| formula | functional | remark | result |
|---|---|---|---|
| β-(Al0.125Ga0.875)2O3/β-Ga2O3, coherently strained to (−201)-oriented β-Al0.75In0.25GaO3 | a dielectric-dependent hybrid + spin-orbit coupling | - | electron barrier from β-(Al0.125Ga0.875)2O3 into β-Ga2O3 -0.171 eV; theoretical band gap of β-(Al0.125Ga0.875)2O3 5.228 eV; theoretical band gap of β-Ga2O3 5.038 eV |
| GaAs0.875P0.125/In0.3125Al0.5625Ga0.125P on GaAs(001) | HSE06 + spin-orbit coupling | - | electron barrier from GaAs0.875P0.125 into In0.3125Al0.5625Ga0.125P -0.007 eV; hole barrier from GaAs0.875P0.125 into In0.3125Al0.5625Ga0.125P 0.689 eV; theoretical band gap of GaAs0.875P0.125 1.401 eV; theoretical band gap of In0.3125Al0.5625Ga0.125P 2.083 eV |
| SiSn (12.5% Sn)/SiGe (75% Ge), coherently strained to (001)-oriented Si0.25Ge0.75 | HSE06 + spin-orbit coupling | - | electron barrier from Si0.875Sn0.125 into Si0.25Ge0.75 0.406 eV; hole barrier from Si0.875Sn0.125 into Si0.25Ge0.75 -0.250 eV; theoretical band gap of Si0.875Sn0.125 0.768 eV; theoretical band gap of Si0.25Ge0.75 0.925 eV |
| Al0.5Ga0.5Sb/In0.4375Al0.5625As0.375Sb0.625 on Al0.5Ga0.5Sb(001) | HSE06 + spin-orbit coupling | - | electron barrier from Al0.5Ga0.5Sb into In0.4375Al0.5625As0.375Sb0.625 -0.299 eV; hole barrier from Al0.5Ga0.5Sb into In0.4375Al0.5625As0.375Sb0.625 0.192 eV; theoretical band gap of Al0.5Ga0.5Sb 1.190 eV; theoretical band gap of In0.4375Al0.5625As0.375Sb0.625 1.083 eV |
| Hg0.125Zn0.875Se0.625Te0.375/In0.0625Al0.1875Ga0.75As0.375P0.0625Sb0.5625, coherently strained to (110)-oriented InP | HSE06 + spin-orbit coupling | this method failed a lab check: barrier for electrons | electron barrier from Hg0.125Zn0.875Se0.625Te0.375 into In0.0625Al0.1875Ga0.75As0.375P0.0625Sb0.5625 0.219 eV |